First-principles data

Q: What does r2SCAN give for KTlCu4Nb2S8 (Pm, #6) (remark: doubtful: the cell and its end members may not have kept one structure)?
A: The energy of mixing from KCu2NbS4 and TlCu2NbS4 in the Ama2 structure is -0.164 meV/atom.